{"compound": "NaInS2", "space_group": "R-3m", "method": "r2SCAN", "unit cell volume (hexagonal axes) [Å³]": 250.8, "number of atoms in the cell": 12}
{"compound": "Hg4ZnSe2Te3", "space_group": "R3m", "method": "Stillinger-Weber (force field)", "unit cell volume (hexagonal axes) [Å³]": 903.3, "number of atoms in the cell": 30, "volume per atom [Å³]": 30.11}
{"compound": "CsMgH3", "space_group": "P63/mmc", "method": "r2SCAN", "unit cell volume (40 atoms) [Å³]": 680.4}
{"compound": "Bi8Te3S9", "space_group": "Pm", "method": "vdW-DF2", "unit cell volume [Å³]": 638.9, "number of atoms in the cell": 20, "volume per atom [Å³]": 31.95}